Task: estimate the HSE06 + SOC result for p-type transport in Pb₃Mg₃(TeO₆)(PO₄)₂ (#150).
Answer: Seebeck coefficient at 600 K (doping 1e+18 per cm³) 720 μV/K, Seebeck coefficient at 600 K (doping 1e+19 per cm³) 522 μV/K, Seebeck coefficient at 600 K (doping 1e+20 per cm³) 326 μV/K and Seebeck coefficient at 600 K (doping 1e+21 per cm³) 140 μV/K

Q: What does r²SCAN+rVV10 give for LiLa2Se3 (P-3m1)?
A: The calculated band gap is 0.0 eV.

Task: estimate the r²SCAN+rVV10 result for a rhombohedral PdCoO₂ (0001)/anosovite-type tantalum(V) nitride (001) junction.
Answer: shortest distance across 2.02 Å and interface dipole 0.64 eV

Q: What does r²SCAN+U give for inverse weberite ZnFeF₅·2H₂O?
A: The electron density of states mass is 43 m_e, the effective density of conduction states at 300 K is 7e+21 per cm³, the distance to the next conduction band of its spin is 0.00 eV, the hole mass is 3.2 m_e, the hole density of states mass is 3.8 m_e and the effective density of valence states at 300 K is 1.9e+20 per cm³.